orthorhombic scandium iridium germanide Sc₃IrGe₃ in Pnma, #62 | DFT-r2SCAN | bandgap calculated with spin–orbit coupling (SOC) 0.00 eV
tetragonal europium platinum copper silicide Eu₂Pt₃CuSi₄ in P-4m2, #115 | DFT-r2SCAN | bandgap calculated with spin–orbit coupling (SOC) 0.00 eV
orthorhombic La-Ni-Sn compound La₂Ni₂Sn₃ in Cmcm, #63 | DFT-r2SCAN | bandgap calculated with spin–orbit coupling (SOC) 0.00 eV
InGaSe (In fraction 0.896) in P6₃/mmc, #194, random solid solution | DFT-HSE06 | bandgap calculated with spin–orbit coupling (SOC) 1.24 eV | theoretical band gap bowing parameter 0.18 eV
tetragonal barium gold bismuth antimonide BaAu₂BiSb in P4/nmm, #129 | DFT-HSE06 | bandgap calculated with spin–orbit coupling (SOC) 0.00 eV
Zr6MnAu in I4/mmm | DFT-r2SCAN | bandgap calculated with spin–orbit coupling (SOC) 0.00 eV
orthorhombic hafnium niobium ruthenium boride Hf₃Nb₃Ru₁₀B₄ in Amm2, #38 | DFT-r2SCAN | bandgap calculated with spin–orbit coupling (SOC) 0.00 eV
hexagonal Ta-Ru compound TaRu₇ in P-6m2, #187 | DFT-r2SCAN | bandgap calculated with spin–orbit coupling (SOC) 0.00 eV
orthorhombic Ag-Sn compound AgSn₅ in Cmmm, #65 | DFT-r2SCAN | bandgap calculated with spin–orbit coupling (SOC) 0.00 eV
cubic Ba-Sr-Ir-Pd compound Ba₂Sr₆IrPd in Fm-3m, #225 | DFT-r2SCAN | bandgap calculated with spin–orbit coupling (SOC) 0.00 eV
tetragonal Ac-Mg-In compound AcMg₆In₂ in P4/mmm, #123 | DFT-r2SCAN | bandgap calculated with spin–orbit coupling (SOC) 0.00 eV
tetragonal In3 Sb1 Se2 in I4/mmm, #139 | DFT-HSE06 | bandgap calculated with spin–orbit coupling (SOC) 0.00 eV